Calculated properties

At the SOGGA level, orthorhombic Hg3SSe2 [Cmc21, orthorhombic] shows a cell volume V of 658.4 Å³, a number of atoms in the cell of 24 and a volume per atom of 27.43 Å³. At the r2SCAN meta-GGA level, tetragonal SrMnN2 [I-42d, tetragonal] shows a unit cell volume (16 atoms) of 226.1 Å³.